First-principles data

r2SCAN+U predicts that YFeO3 [P63/mmc] has a unit-cell volume (Z = 2) of 126.2 Å³.

Stillinger-Weber (force field) gives Cd₂SSe [Pmn2₁, orthorhombic] a conventional cell volume of 209.8 Å³, a number of formula units Z of 2 and a volume per atom of 26.23 Å³.

Stillinger-Weber (force field) gives HgZn₅Se₆ [P3m1, trigonal] a unit cell volume (Z = 1) of 283.3 Å³ and a volume per atom of 23.60 Å³.

r2SCAN+rVV10 predicts that Y₈C₄I₅ [P2/m, monoclinic] has a conventional cell volume of 433.2 Å³ and a number of formula units Z of 1.

r2SCAN+rVV10 predicts that CsLiTiAs₂ [I4̄m2, tetragonal] has a unit cell volume of 266.0 Å³ and a number of atoms in the cell of 10.

DFT-PBEsol predicts that Sr₃Ca₃Au₂Zn₂ [Amm2, orthorhombic] has a conventional cell volume of 591.0 Å³ and a number of formula units Z of 2.

r2SCAN+rVV10+SOC predicts that YInGe₂O₇ [C2, monoclinic] has a unit cell volume of 292.2 Å³ and a number of atoms in the cell of 22.

DFT-r2SCAN gives Cd₂SeO₅ [C2/c, monoclinic] a cell volume V (32 atoms) of 375.0 Å³ and a volume per atom of 11.72 Å³.

DFT-r2SCAN predicts that ZrCuSiAs-type LaZnAsO [P4/nmm] has a conventional cell volume of 152.2 Å³, a number of atoms in the cell of 8 and a volume per atom of 19.03 Å³.

DFT-r2SCAN gives BaMgAg [P4/nmm, tetragonal] a cell volume of 191.3 Å³, a number of atoms in the cell of 6 and a volume per atom of 31.89 Å³.

DFT-r2SCAN predicts that La₂WO₆ [P2₁2₁2₁, orthorhombic] has a cell volume V of 535.0 Å³ and a number of atoms in the cell of 36.

r2SCAN+rVV10 gives double perovskite Cs₂CuSbCl₆ a unit cell volume of 1097 Å³ and a number of atoms in the cell of 40.

PET-OMat-S (machine-learned potential) gives HfTa₅Sn₂ [P4̄m2, tetragonal] a unit-cell volume (8 atoms) of 153.9 Å³.

DFT-HSE06 gives K₂Ba₂BiSb [P4̄m2, tetragonal] a volume of the unit cell (Z = 2) of 573.2 Å³ and a volume per atom of 47.76 Å³.

DFT-r2SCAN predicts that Ta₄CoC₂ [Cmcm, orthorhombic] has a unit-cell volume of 369.9 Å³, a number of atoms in the cell of 28 and a volume per atom of 13.21 Å³.

DFT-PBEsol predicts that Tl2Te5 [C2/m] has a cell volume V (Z = 2) of 462.0 Å³.

DFT-r2SCAN predicts that TiNi6Zn [P-6m2] has a conventional cell volume (8 atoms) of 90.00 Å³ and a volume per atom of 11.25 Å³.

PET-OMAD-S (machine-learned potential) gives Rb2AuCuTe2 [C2/m] a volume of the unit cell (Z = 2) of 456.1 Å³.

DFT-r2SCAN gives α-Ga₂O₃ a volume of the unit cell (hexagonal axes, Z = 6) of 291.5 Å³.

SevenNet-l3i5 (machine-learned potential) gives CsMgZn₃P₃ [Pmm2, orthorhombic] a unit-cell volume (Z = 1) of 182.0 Å³ and a volume per atom of 22.74 Å³.

PBE+D3(BJ) gives Al₄TeSeS₂ [P3m1, trigonal] a unit-cell volume of 194.0 Å³ and a number of atoms in the cell of 8.

r2SCAN+U predicts that CuNi₂PtO₅ [Cmcm, orthorhombic] has a unit cell volume (Z = 4) of 389.5 Å³.

DFT-r2SCAN gives CrTh₂VS₆ [P2₁/c, monoclinic] a conventional cell volume of 412.0 Å³ and a number of formula units Z of 2.

DFT-r2SCAN gives InGaAsTe [R3m, rhombohedral] a volume of the unit cell (hexagonal axes) of 287.5 Å³ and a number of atoms in the cell of 12.

MACE-MPA-0 (machine-learned potential) predicts that Pb₂CuCdO₄ [P4/mmm, tetragonal] has a unit-cell volume of 136.2 Å³, a number of atoms in the cell of 8 and a volume per atom of 17.03 Å³.

DFT-PBE predicts that BaSrZr2O6 [Amm2] has a cell volume V of 297.0 Å³ and a number of atoms in the cell of 20.

RPBE predicts that zinc-blende CdTe [F4̄3m, cubic] has a cell volume (8 atoms) of 304.3 Å³.

r2SCAN+rVV10 predicts that rutile SnO2 [P42/mnm] has a volume of the unit cell of 72.00 Å³ and a number of atoms in the cell of 6.

DFT-PBE predicts that SrCaFe₂O₄ [I4/mmm, tetragonal] has a volume of the unit cell of 204.7 Å³ and a number of formula units Z of 2.

r2SCAN+rVV10 gives PtIn₁₇Se₂₇ [R3, rhombohedral] a volume of the unit cell (hexagonal axes) of 3507 Å³, a number of formula units Z of 3 and a volume per atom of 25.98 Å³.

DFT-HSE06 predicts that CaCu₂SiSe₄ [Pmn2₁, orthorhombic] has a unit-cell volume (16 atoms) of 380.6 Å³.

vdW-DF-C09 gives CaLaIr [P3m1, trigonal] a conventional cell volume (3 atoms) of 90.78 Å³.